First-principles data

Task: estimate the r2SCAN+rVV10 result for monoclinic RbFeSe₂ in C2/c, monoclinic.
Answer: volume 29.0 A^3/atom

Task: estimate the SevenNet-0 (machine-learned potential) result for NaAu2 in Fd-3m.
Answer: softest optical mode frequency at q = 0 (negative if unstable) 42.88 cm-1

Task: estimate the PBEsol result for hexagonal La₂O₂S.
Answer: softest optical mode frequency at q = 0 (negative if unstable) 105.8 cm-1, average lattice thermal conductivity at 300 K 11.34 W/(m K), κ_ph(300 K) perpendicular to the c axis 12.47 W/(m K), c-axis lattice thermal conductivity at 300 K 9.084 W/(m K) and mean phonon thermal conductivity κ_ph at 300 K, excluding phonon-isotope scattering 11.36 W/(m K)
In experiments on it, the thermal conductivity is 0.05 W/(cm K) (hexagonal, single crystal).

Q: What does HSE06@PBE give for RbO3F in R3m?
A: The theoretical minimum direct band gap is 5.004 eV.